Computed values

Compound & Symmetry & Method & CIE L* & Colour parameter a* & b* value & CIELAB chroma C* \\
\hline
Sr3Ag11 & Immm & r2SCAN meta-GGA & 88 & 0.00 & 4 & 4 \\
MgZr$_2$As$_2$ & P4/mbm & r2SCAN meta-GGA & 73 & 2 & -3 & 3 \\
Mg$_2$Zr$_2$Zn$_{15}$ & R-3m & r2SCAN meta-GGA & 80 & 0.00 & -3 & 3 \\
Y5ZrBi6 & C2/m & r²SCAN+rVV10 & 72 & 1 & 0.00 & 1 \\
TbPd2Ga & Pnma, no. 62 & r2SCAN meta-GGA & 77 & 3 & 2 & 3 \\
Rb$_2$Hg$_7$ & P-3m1 & r2SCAN meta-GGA & 66 & -4 & -12 & 12 \\
Y$_2$CrZnAs$_2$O$_2$ & P-4m2 & r2SCAN meta-GGA & 60 & -2 & -7 & 7 \\
Pd3CuZn12 & P4/mmm & r2SCAN meta-GGA & 85 & 0.00 & 5 & 5 \\